| compound | symmetry | system | method | remark | result |
|---|---|---|---|---|---|
| Ba5Nb4O15 | P-3m1 | Ga substituting for Nb (3-fold site), 1 in 4 | PBEsol+SOC | - | total spin moment ms of the cell 2.001 μB; maximum local spin moment 0.527 μB; largest orbital moment magnitude on any atom 0.005 μB |
| MnRu5Al4 | P4/mmm | neutral antisite Mn on the Al sublattice (MnAl) (site 2 of 2), periodic cell with 40 atoms | r2SCAN | doubtful | total spin moment ms of the cell 10.78 μB |